1. cubic CsKWBr6 (F-43m): PBEsol+SOC (remark: doubtful: a missing or small moment may come from starting with too little spin, or none) density of states N(E) averaged over approximately EF ± 0.2 eV 0.917 states/eV per atom
2. monoclinic Ca2BiGaO6 (P2_1/c), Li substituting for Ca, in equilibrium with the phases into which the crystal would decompose: r2SCAN with HSE06 band edges (remark: further charges may be stable) E_f(q = +3, EF = E_VBM) -0.29 eV, E_f(q = +1, EF = E_VBM) 1.92 eV, E_f(q = 0, EF = E_VBM) 2.44 eV, E_f(q = -1, EF = E_VBM) 3.34 eV
3. Ba2Zr2Si3O12 (P213): r2SCAN meta-GGA r2SCAN gap without SOC 5.08 eV
4. tetragonal BeSiS3 (201) (P4_2/mnm): r2SCAN meta-GGA (remark: perhaps lowered by a distortion) specific surface energy 0.30 J/m2
5. La3MnAl3Ge2 (P-62m): r2SCAN meta-GGA free-carrier plasma frequency 1.75 eV, root-mean-square Fermi velocity 2.47 ×10⁵ m/s, product of resistivity and mean free path 42.6 ×10⁻¹⁶ Ω m², ωp,min 1.70 eV, Drude plasma energy (maximum over directions) 1.86 eV, ρλ product along the best axis 38.8 ×10⁻¹⁶ Ω m²
6. KAlS2 (C2): vdW-DF3-opt2 volume per atom 29.1 Å³/atom
7. tetragonal Ca2FeAsO6 (P4mm): r2SCAN+SOC magnetocrystalline anisotropy constant -0.28 MJ/m³, magnetocrystalline anisotropy energy -0.21 meV per magnetic atom
8. CaAg2 (Cmcm): r2SCAN meta-GGA unscreened Drude ħω_p 5.36 eV, unscreened plasma energy (minimum over polarisation directions) 4.65 eV, energy of the lowest plasmon mode 8.02 eV, plasmonic quality factor −ε1/ε2 at 633 nm 1.7, αs (opaque sample) 23 %, fraction of daylight transmitted by a 10-nm-thick film 46 %
9. C14H10Cl4 (P21): r2SCAN+rVV10 C44 5.4 GPa, C55 3.3 GPa, C66 7.8 GPa, C15 -0.3 GPa, C25 0.4 GPa, C35 -2.9 GPa
10. orthorhombic CsRbTlSb (Imm2): HSE06 hybrid DFT calculated band-gap energy 0.31 eV
11. hexagonal SmPtSn (P-62m): HISS density of states N(E) averaged over approximately EF ± 0.4 eV 0.245 states/eV per atom, spin polarization P close to the Fermi level 9.79 %, highest spin magnetic moment among all atomic sites 5.100 μB
12. Ba2UNiO6 (Fm-3m): HSE06 hybrid DFT calculated largest gap near EF 3.110 eV, calculated occupied-unoccupied gap 3.110 eV, highest spin magnetic moment among all atomic sites 1.695 μB
13. rhombohedral AlSbGa2Se4Te2 (R3m), 1 + 1 superlattice: HSE06+D3 volume per atom 26.7 Å³/atom
14. P-6m2 ZrTe(10-10) on Pbam Ti9Se2(010), fit 2: r2SCAN+rVV10 ideal work of separation 0.905 J/m2, shortest interatomic distance across the interface 2.73 Å, contact potential 0.622 eV
15. Mn2Pd4AlSn (R-3m): r2SCAN meta-GGA magnetisation μ0M 0.84 T, spin polarization of the density of states at the Fermi level 2 %
16. tetragonal Nb4NiSi (I422): r2SCAN meta-GGA small-sphere absorption in water over the 400–700 nm range 11 μm²/μm³, small-sphere absorption in water over the 700–1350 nm range 4.4 μm²/μm³